First-principles data

With r2SCAN+U shifted to the HSE06 gap, we obtain for NbTaCrO6 (P4_2nm) a calculated absorption onset energy minus bandgap of 0.30 eV, an E_onset (direct absorption, α = 10/μm) of 2.19 eV, a linear absorption coefficient (direct transitions, 589 nm) of 7.4 per μm and a photovoltaic efficiency limit of a 0.5 μm film from direct optical transitions of 25.1 %.
With r2SCAN shifted to the HSE06 gap, we obtain for Fe2Ag2Sr3O5Se2 (I4/mmm) a calculated absorption onset energy minus bandgap of 0.21 eV, an E_onset (direct absorption, α = 10/μm) of 2.85 eV, a linear absorption coefficient (direct transitions, 589 nm) of 0.00 per μm and a photovoltaic efficiency limit of a 0.5 μm film from direct optical transitions of 14.2 %.
Calculations on In2Mg2Se4S (P-3m1) with r2SCAN+rVV10 shifted to the HSE06 gap yield a calculated absorption onset energy minus bandgap of 0.45 eV, an E_onset (direct absorption, α = 10/μm) of 3.17 eV, a linear absorption coefficient (direct transitions, 589 nm) of 0.94 per μm and a photovoltaic efficiency limit of a 0.5 μm film from direct optical transitions of 20.0 %.
With r2SCAN shifted to the HSE06 gap, we obtain for Sr3C3Te (P-6m2) a calculated absorption onset energy minus bandgap of 0.65 eV, an E_onset (direct absorption, α = 10/μm) of 2.40 eV, a linear absorption coefficient (direct transitions, 589 nm) of 0.00 per μm and a photovoltaic efficiency limit of a 0.5 μm film from direct optical transitions of 10.2 %.
With r2SCAN shifted to the HSE06 gap+SOC, we obtain for Bi4Ba3 (Fdd2) a calculated absorption onset energy minus bandgap of 0.27 eV, an E_onset (direct absorption, α = 10/μm) of 0.86 eV, a linear absorption coefficient (direct transitions, 589 nm) of 37 per μm and a photovoltaic efficiency limit of a 0.5 μm film from direct optical transitions of 1.1 %.
Calculations on FeCoLa2Sr2O8 (Pm) with r2SCAN+U shifted to the HSE06 gap yield a calculated absorption onset energy minus bandgap of 0.00 eV, an E_onset (direct absorption, α = 10/μm) of 1.83 eV, a linear absorption coefficient (direct transitions, 589 nm) of 13 per μm and a photovoltaic efficiency limit of a 0.5 μm film from direct optical transitions of 28.3 %.
Calculations on InCuIBr3 (P1) with r2SCAN+rVV10 shifted to the HSE06 gap yield a calculated absorption onset energy minus bandgap of 0.07 eV, an E_onset (direct absorption, α = 10/μm) of 3.23 eV, a linear absorption coefficient (direct transitions, 589 nm) of 0.00 per μm and a photovoltaic efficiency limit of a 0.5 μm film from direct optical transitions of 10.1 %.
With r2SCAN+rVV10 shifted to the HSE06 gap, we obtain for VCoCs2S4 (Fddd) a calculated absorption onset energy minus bandgap of 0.01 eV, an E_onset (direct absorption, α = 10/μm) of 1.89 eV and a photovoltaic efficiency limit of a 0.5 μm film from direct optical transitions of 28.7 %.